Computed values

LaRhPdSbAs (space group P4/nmm, #129) | r2SCAN | As quadrupolar coupling constant CQ (absolute value): 2.85 MHz | highest nuclear quadrupole resonance frequency of arsenic: 1.43 MHz
K3U3VSe8 (space group R-3m, #166) | r2SCAN+rVV10 | V quadrupolar coupling constant CQ (absolute value): 2.36 MHz | highest nuclear quadrupole resonance frequency of vanadium: 0.507 MHz
Au4InSb (space group Cm, #8) | r2SCAN | Sb quadrupolar coupling constant CQ (absolute value): 113 MHz | highest nuclear quadrupole resonance frequency of antimony: 31.6 MHz
KNaTlI3 (space group P21/m, #11) | r2SCAN+rVV10 | Na quadrupolar coupling constant CQ (absolute value): 0.387 MHz | highest nuclear quadrupole resonance frequency of sodium: 0.201 MHz | principal EFG component Vzz at the Tl site: 6.75 ×10²¹ V/m² | thallium electric field gradient (EFG) asymmetry parameter: 0.00
NaLi2PuBi2 (space group P-3m1, #164) | r2SCAN+rVV10 | Li quadrupolar coupling constant CQ (absolute value): 0.042 MHz | highest nuclear quadrupole resonance frequency of lithium: 0.021 MHz | principal EFG component Vzz at the Bi site: 11.2 ×10²¹ V/m² | bismuth electric field gradient (EFG) asymmetry parameter: 0.09 | Bi quadrupolar coupling constant CQ (absolute value): 115 MHz | highest nuclear quadrupole resonance frequency of bismuth: 19.1 MHz
Ba2Ni2Al (space group C2/c) | r2SCAN | Ni quadrupolar coupling constant CQ (absolute value): 7.05 MHz | highest nuclear quadrupole resonance frequency of nickel: 3.58 MHz | principal EFG component Vzz at the Al site: -2.04 ×10²¹ V/m² | aluminum electric field gradient (EFG) asymmetry parameter: 0.32 | Al quadrupolar coupling constant CQ (absolute value): 7.25 MHz | highest nuclear quadrupole resonance frequency of aluminum: 2.13 MHz
Y6AsP3S2 (space group C2/m, #12) | r2SCAN | S quadrupolar coupling constant CQ (absolute value): 0.829 MHz | highest nuclear quadrupole resonance frequency of sulfur: 0.425 MHz
Be2BrCl3 (space group Cm) | r2SCAN+rVV10 | Br quadrupolar coupling constant CQ (absolute value): 164 MHz | highest nuclear quadrupole resonance frequency of bromine: 82.9 MHz
LaCo2Zn (space group Pmma) | r2SCAN | Zn quadrupolar coupling constant CQ (absolute value): 12.6 MHz | highest nuclear quadrupole resonance frequency of zinc: 3.36 MHz
BaCu2Sb4 (space group Fddd) | r2SCAN+rVV10 | Cu quadrupolar coupling constant CQ (absolute value): 11.9 MHz | highest nuclear quadrupole resonance frequency of copper: 5.96 MHz | principal EFG component Vzz at the Sb site: -32.0 ×10²¹ V/m² | antimony electric field gradient (EFG) asymmetry parameter: 0.80 | Sb quadrupolar coupling constant CQ (absolute value): 420 MHz | highest nuclear quadrupole resonance frequency of antimony: 115 MHz
MgZr2Pd2Zn2 (space group C2/m, #12) | r2SCAN | Zr quadrupolar coupling constant CQ (absolute value): 10.2 MHz | highest nuclear quadrupole resonance frequency of zirconium: 2.95 MHz | principal EFG component Vzz at the Pd site: 4.70 ×10²¹ V/m² | palladium electric field gradient (EFG) asymmetry parameter: 0.56 | Pd quadrupolar coupling constant CQ (absolute value): 75.0 MHz | highest nuclear quadrupole resonance frequency of palladium: 21.4 MHz
CsInF4·2H2O (space group C2/c, #15) | r2SCAN | In quadrupolar coupling constant CQ (absolute value): 51.2 MHz | highest nuclear quadrupole resonance frequency of indium: 8.37 MHz | principal EFG component Vzz at the O site: -12.2 ×10²¹ V/m² | oxygen electric field gradient (EFG) asymmetry parameter: 0.61 | O quadrupolar coupling constant CQ (absolute value): 7.55 MHz | highest nuclear quadrupole resonance frequency of oxygen: 2.13 MHz
Ba4SrMo3O12 (space group Immm) | r2SCAN+U | Sr quadrupolar coupling constant CQ (absolute value): 34.1 MHz | highest nuclear quadrupole resonance frequency of strontium: 5.56 MHz
Mn2CoB2 (space group P4/mbm, #127) | r2SCAN | Co quadrupolar coupling constant CQ (absolute value): 11.1 MHz | highest nuclear quadrupole resonance frequency of cobalt: 2.38 MHz | principal EFG component Vzz at the B site: -0.24 ×10²¹ V/m² | boron electric field gradient (EFG) asymmetry parameter: 0.27 | B quadrupolar coupling constant CQ (absolute value): 0.232 MHz | highest nuclear quadrupole resonance frequency of boron: 0.117 MHz
SrMgSn (space group P-62m) | r2SCAN | Mg quadrupolar coupling constant CQ (absolute value): 2.90 MHz | highest nuclear quadrupole resonance frequency of magnesium: 0.771 MHz
Sc2MgAu4Ga (space group R-3m) | r2SCAN | Mg quadrupolar coupling constant CQ (absolute value): 1.38 MHz | highest nuclear quadrupole resonance frequency of magnesium: 0.415 MHz | principal EFG component Vzz at the Ga site: 0.74 ×10²¹ V/m² | gallium electric field gradient (EFG) asymmetry parameter: 0.00 | Ga quadrupolar coupling constant CQ (absolute value): 3.07 MHz | highest nuclear quadrupole resonance frequency of gallium: 1.54 MHz